We ran rev-vdW-DF2 on tetragonal strontium carbide (SrC2) (space group P42/mnm, tetragonal) and found that its conventional cell volume (6 atoms) is 121.5 Å³.
When ZrTi4Sn3O16 (space group Pc) is calculated with r2SCAN, the volume of the conventional unit cell is 545.3 Å³ and the number of formula units Z is 2.
We ran PBEsol on Na4BrCl3 (space group Pm-3m) and found that its unit cell volume is 183.5 Å³, its number of formula units Z is 1 and its volume per atom is 22.94 Å³.
We ran PET-OMat-S (machine-learned potential) on orthorhombic SrCoF4 (space group Cmcm, orthorhombic) and found that its volume of the conventional unit cell (24 atoms) is 358.7 Å³.
When 211 MAX phase Zr2AlC is calculated with r2SCAN, the unit cell volume (Z = 2) is 139.2 Å³ and the volume per atom is 17.40 Å³.
We ran r2SCAN on monoclinic CaAsH (space group P21/m, monoclinic) and found that its volume of the conventional unit cell (Z = 2) is 114.4 Å³ and its volume per atom is 19.07 Å³.
When rhombohedral ZnSiCl6 (space group R-3, rhombohedral) is calculated with PET-MAD-S 1.6 (machine-learned potential), the unit cell volume (hexagonal axes, 24 atoms) is 489.2 Å³ and the volume per atom is 20.38 Å³.
When trigonal antimony trisulfide (Sb2S3) (space group P-3m1, trigonal) is calculated with PBE, the conventional cell volume (Z = 1) is 138.6 Å³.
When orthorhombic Hf2SnGeO8 (space group C222, orthorhombic) is calculated with PBEsol, the unit cell volume is 314.0 Å³, the number of formula units Z is 2 and the volume per atom is 13.08 Å³.
When trigonal BeAuScS3 (space group P-3m1, trigonal) is calculated with r2SCAN, the unit cell volume is 233.5 Å³, the number of atoms in the cell is 12 and the volume per atom is 19.46 Å³.
When tetragonal lithium thioantimonate (Li3SbS4) (space group I4/mmm, tetragonal) is calculated with mBEEF, the unit cell volume is 282.3 Å³ and the number of formula units Z is 2.
We ran MACE-MPA-0 (machine-learned potential) on B2 TiRu (space group Pm-3m) and found that its volume of the unit cell is 29.13 Å³, its number of atoms in the cell is 2 and its volume per atom is 14.56 Å³.